| Crystal | Space group | Functional | Result |
|---|---|---|---|
| KBa11Ru3OsH24O3F | Pm | r2SCAN | volume of the unit cell (44 atoms) 640.6 Å³ |
| TaPdPt2 | P21/m | r2SCAN | volume of the unit cell 246.9 Å³; number of atoms in the cell 16 |
| GeSe | R3m | r2SCAN+rVV10 | volume of the unit cell (hexagonal axes, 18 atoms) 438.3 Å³ |
| Y2AlSi2 | Immm | r2SCAN | volume of the unit cell (Z = 2) 203.5 Å³ |